Computed values

compound; space group; case; method; result
tetragonal Fe3Sr2O6Te; I4/mmm, tetragonal; -; r²SCAN; "largest site-resolved magnetic moment 3.47 μ_B; saturation magnetisation μ_0M_s 0.00 T; energy by which FM order is favored over the best competing order -485 meV per magnetic atom"
Y4GeTe4; C2/m; Mn on Y's site, site 4i at 0.41 0 0.09, in the growth that favours it most; r²SCAN+rVV10 with HSE06 band edges; formation energy (E_F = E_g/2) 1.44 eV